First-principles data

At the HSE06 hybrid DFT level, P on Ge's site next to P on Ge's site in diamond-cubic Ge [Fd-3m] shows an E_bind (> 0 is attractive) for Fermi energy at the valence band edge of -0.68 eV, an E_bind (> 0 is attractive) for Fermi energy at mid-gap of -0.51 eV, an E_bind (> 0 is attractive) for Fermi energy at the conduction band edge of 0.24 eV and an E_bind (> 0 is attractive) for neutral defects of 0.24 eV. At the r2SCAN meta-GGA level, tetragonal SrAuCuSi2 [I-4m2] (uniaxial strain ε = +0.8% along [001]) shows a minimum optical phonon frequency ω_min at the Γ point (imaginary modes negative) of 72.46 cm⁻¹. At the r2SCAN+rVV10 level, monoclinic CsK2TlBr4 [P2/m] shows a Tl 6p orbital occupancy per atom of 0.8, a Br 4p orbital occupancy per atom of 5.7 and a DOS-weighted average of E − E_VBM over occupied Br 4p states of -1.01 eV. At the r2SCAN meta-GGA level, monoclinic CdH2P2O7 [C2/c] shows an energy above the ground-state hull of 0.0 meV atom⁻¹, a crystal binding energy relative to isolated atoms of 4.62 eV atom⁻¹ and a volumetric mass density of 3.50 g/cm3.